1. WAu (No. 221): MACE-MPA-0 (machine-learned potential) volume of the conventional unit cell (2 atoms) 33.72 Å³, volume per atom 16.86 Å³